First-principles data

r2SCAN meta-GGA predicts that trigonal MoN$_4$ (P312, no. 149) (remark: the magnetic order is undecided) has a net moment per formula unit of 1.16 μB.